{"formula": "monoclinic Sc2Al3GaN6", "sg": "Cm", "xc": "PBEsol", "unit cell volume (24 atoms) [Å³]": 229.1}